Computed values

| Formula | Symmetry | Theory | Energy of mixing ΔE_mix (reference states: PdAl2 and PtAl2, both in space group Fm-3m) [meV atom⁻¹] |
|---|---|---|---|
| Al4 Pd1 Pt1 | P4/mmm, No. 123 | r²SCAN+rVV10 | 2.130 |